DFT results

Crystal	Space group	Method	Result
Lu₂NiTiO₆	R-3, #148	r2SCAN+U	formation energy relative to the convex hull 92 meV per atom; D_calc 8.06 g cm⁻³
Ca₂In₆Ga	Cmmm, #65	r2SCAN	In 5s orbital occupancy per atom 1.2; DOS-weighted average of E − E_F over occupied In 5s states -5.60 eV; In 5p orbital occupancy per atom 2.2; DOS-weighted average of E − E_F over occupied In 5p states -2.89 eV; Ga 4s orbital occupancy per atom 1.6; DOS-weighted average of E − E_F over occupied Ga 4s states -4.46 eV